DFT results

Calculations on ZrPb₄Ge₅ (space group I-4) with LAK yield a cell volume V (Z = 2) of 678.1 Å³. Calculations on TaCu (space group Pm-3m) with MACE-MPA-0 (machine-learned potential) yield a volume of the unit cell (2 atoms) of 29.65 Å³. With r2SCAN meta-GGA, we obtain for LuCo₄B (space group P6/mmm) (remark: doubtful) a volume of the unit cell (12 atoms) of 143.2 Å³. With r2SCAN meta-GGA, we obtain for NiRh₃ (space group I4/mmm) a volume of the conventional unit cell of 104.6 Å³ and a number of formula units Z of 2. Calculations on AlB₄As₅ (space group Fmm2) with PBE+D3(BJ) yield a volume of the unit cell of 642.4 Å³, a number of atoms in the cell of 40 and a volume per atom of 16.06 Å³. With DFT (PBE), we obtain for AgTe (space group Pnma) a volume of the unit cell (32 atoms) of 875.2 Å³ and a volume per atom of 27.35 Å³. With DFT (PBEsol), we obtain for In₂PbBr₆ (space group R3) a volume of the unit cell (hexagonal axes, Z = 3) of 884.1 Å³. Calculations on Se (space group P2₁2₁2₁) with r2SCAN+rVV10 yield a cell volume V (16 atoms) of 507.8 Å³. Calculations on CsMoI₄ (space group C2/m) with r2SCAN+rVV10 yield a cell volume V (Z = 6) of 1531 Å³. With PET-OMat-S (machine-learned potential), we obtain for Ta₂Mn₂IrRh₃ (space group Fmmm) a cell volume V of 468.2 Å³ and a number of formula units Z of 4. Calculations on Li₄AlGa₃O₈ (space group P1) with DFT (PBEsol) yield a unit cell volume of 169.9 Å³ and a number of formula units Z of 1. Calculations on Mg2ScPd3 (space group P4/mmm) with r2SCAN meta-GGA yield a conventional cell volume (6 atoms) of 99.08 Å³. With r2SCAN meta-GGA, we obtain for V3TiC4 (space group Cmmm) a unit cell volume of 146.8 Å³ and a number of atoms in the cell of 16. Calculations on N₄I₃BrCl₄ (space group P-1) with r2SCAN+D3(BJ) yield a unit cell volume of 370.1 Å³, a number of formula units Z of 1 and a volume per atom of 30.84 Å³. With DFT (PBEsol), we obtain for ZrNbCN (space group P4/mmm) a unit-cell volume (Z = 1) of 45.98 Å³. Calculations on V₅RhCd₂ (space group P-4m2) with DFT (PBEsol) yield a unit cell volume of 115.8 Å³ and a number of formula units Z of 1. With PET-OMat-S (machine-learned potential), we obtain for Cd₆S₃SeTe₂ (space group P3m1) a cell volume V (Z = 1) of 359.4 Å³. Calculations on Ga₂Al₅Bi₇ (space group R3m) with r2SCAN meta-GGA yield a conventional cell volume (hexagonal axes, Z = 3) of 1351 Å³ and a volume per atom of 32.17 Å³. Calculations on HgZnSe2 (space group R3m) with Stillinger-Weber (force field) yield a volume of the unit cell (hexagonal axes, 12 atoms) of 303.3 Å³. With r2SCAN meta-GGA, we obtain for Lu₆MnSb₂ (space group P-62m) a cell volume V (9 atoms) of 230.3 Å³. With r2SCAN meta-GGA, we obtain for CuU₂Si₂O₁₀(OH)₂·6H₂O (space group P-1) a volume of the unit cell of 384.1 Å³ and a number of atoms in the cell of 37. Calculations on TiBr₄ (space group C2/c) with PBE+D3(BJ) yield a cell volume of 580.9 Å³ and a number of formula units Z of 4. With r2SCAN meta-GGA, we obtain for Na₂PaUO₆ (space group P2₁/c) a unit-cell volume of 285.6 Å³, a number of atoms in the cell of 20 and a volume per atom of 14.28 Å³. With r2SCAN meta-GGA, we obtain for AgUO₄ (space group Cmmm) a unit cell volume of 166.9 Å³ and a number of atoms in the cell of 12.